compound, symmetry, case, method, remark, result
MnPdTe4, -, "(010) surface slab, about 8 Å thick ({11-20} on the underlying hexagonal axes), with Ni for the outermost Mn", hybrid DFT (HSE06), doubtful, electronic density of states near the Fermi level (within about 0.2 eV) 0.326 states/eV per atom
TaNiB, P-3m1, -, DFT (r2SCAN), -, volume per atom 12 Å³/atom
NdCuS2, No. 14, "Cu antisite on the Nd site, in the growth that favours it most", r2SCAN with HSE06 band edges, -, "defect formation energy ΔH_D,q (q = -1, E_F = E_V) 2.13 eV; defect formation energy ΔH_D,q (q = -2, E_F = E_V) 3.23 eV"
ordered RhIn0.5Al0.5, No. 123, -, DFT (r2SCAN), -, occupation n_4d per Rh atom 8.5; Rh 4d-band center vs. E_F (occupied states) -2.74 eV; occupation n_5s per In atom 0.9; In 5s-band center vs. E_F (occupied states) -7.10 eV; occupation n_5p per In atom 2.0; In 5p-band center vs. E_F (occupied states) -4.30 eV
LuCuZnAs2, P3m1, (01-11) surface, DFT (r2SCAN), -, surface energy σ 0.6 J/m2
Ba6Mg2Sb2Te5, No. 166, neutral missing Te atom, r2SCAN+rVV10, -, change in net magnetic moment per vacancy 1 Bohr magnetons
Hf3NiPt2GaAl2, No. 38, -, DFT (r2SCAN), -, B_0 171 GPa
Ir4Co6NiPtAl4, No. 69, -, hybrid DFT (HSE06), doubtful: it includes the strain energy of another functional's geometry, formation energy from the elements -0.5 eV atom⁻¹
RbK2VF6, No. 14, -, r2SCAN+U, -, magnitude of e²qQ/h at the K site 2.23 MHz; maximum potassium nuclear quadrupole resonance (NQR) frequency 1.27 MHz; principal EFG component V_zz at the V site 8.68 ×10²¹ V/m²; η of the EFG at V 0.09; magnitude of e²qQ/h at the V site 10.9 MHz; maximum vanadium nuclear quadrupole resonance (NQR) frequency 2.34 MHz
Li2NiCl4, No. 65, -, r2SCAN+U, -, energy above hull (E_hull) 0.0 meV atom⁻¹; ρ 2.72 g/cm³
Li4Ba3Bi4, No. 71, -, "r2SCAN+rVV10, from the Fermi surface", -, direction-averaged plasma frequency 1.34 eV
Hf6AuSn2, No. 189, -, DFT (r2SCAN), -, Fermi-level DOS projected onto Hf 5d orbitals (per eV per Hf atom) 0.76; Fermi-level DOS projected onto Au 5d orbitals (per eV per Au atom) 0.10; Fermi-level DOS projected onto Sn 5s orbitals (per eV per Sn atom) 0.006; Fermi-level DOS projected onto Sn 5p orbitals (per eV per Sn atom) 0.16
PmAl2Ge2, No. 164, -, DFT (r2SCAN), -, r2SCAN resistivity of a square wire of width 8 nm at room temperature 24.8 μΩ-cm
AuCu5Sn2, No. 38, -, hybrid DFT (HSE06), doubtful: it includes the strain energy of another functional's geometry, formation energy from the elements 0.0 eV atom⁻¹
FeNi8, I4/mmm, -, DFT (r2SCAN), -, ρ 9.13 g/cm³; energy above the convex hull of competing phases -3 meV atom⁻¹; cohesion energy 4.71 eV atom⁻¹; Fermi-level density of states 0.64 per eV per atom
BaCu3Ga5, P21/m, -, DFT (r2SCAN), -, ρ 7.09 g/cm³; energy above the convex hull of competing phases 25 meV atom⁻¹
Cs3Na2I3Br2, I4/mmm, -, r2SCAN+rVV10, -, average partial charge on cesium by Bader partitioning 0.83 e; average partial charge on sodium by Bader partitioning 0.86 e; average partial charge on iodine by Bader partitioning -0.82 e; average partial charge on bromine by Bader partitioning -0.87 e
YPdCu2Ga4, R-3m, -, DFT (r2SCAN), -, formation energy from the elements -0.4 eV atom⁻¹
CuZnSn2As4, No. 82, -, r2SCAN+rVV10, -, volume-normalized absorption cross section of a small nanosphere in water (400–700 nm) 11 μm²/μm³; volume-normalized absorption cross section of a small nanosphere in water (700–1350 nm) 8.6 μm²/μm³
ScPd5Al, No. 123, -, DFT (r2SCAN), -, modulus of rigidity 55.3 GPa; modulus of elasticity in tension 148 GPa; Poisson coefficient 0.34; ρ 9.00 g/cm³; bulk modulus B 151 GPa; universal anisotropy 0.43
BaZn3(CO3)4, No. 155, -, DFT (r2SCAN), has imaginary modes, largest imaginary phonon frequency -34 cm⁻¹; frequency of the highest phonon mode 1608 cm⁻¹; highest zone-center longitudinal optical phonon frequency 1608 cm⁻¹
La3Au3Bi4, No. 220, "temperature: 300, bands: hse06, carriers: holes, doping: 19", r2SCAN's bands fitted to HSE06's (with spin-orbit coupling), -, SOC-included HSE06 gap of the input bands 0.49 eV
BaCoF4, No. 9, -, r2SCAN+U, -, elastic tensor component C46 -0.2 GPa
"Fm-3m Ir(110) on Fm-3m CoSi2(110), fit 4", -, -, r2SCAN+rVV10, -, ideal work of separation (W_sep) 4.96 J/m2; shortest interfacial contact distance 2.35 Å; contact potential difference (CPD) 0.160 eV